DFT results

rhombohedral NiAl6 (10-11) (R-3), 13.8 Å slab | PBEsol+DMFT | electronic heat capacity coefficient γ: 6.307 mJ/(mol K²)